Within r2SCAN+rVV10, tetragonal Li2BeI4 (space group I-42m) is found to have an energy above hull of 25 meV/atom, a cohesive energy of 2.88 eV/atom, a density of 3.74 g/cm³ and a formation energy with spin-orbit coupling of -1.016 eV/atom.